First-principles data

Calculations on conduction electrons in Hf2ON2 (space group I4/mmm) with HSE06 + SOC yield a S (300 K, doping 1e+18 cm⁻³) of -491 μV K⁻¹, a S (300 K, doping 1e+19 cm⁻³) of -295 μV K⁻¹ and a S (300 K, doping 1e+20 cm⁻³) of -110 μV K⁻¹.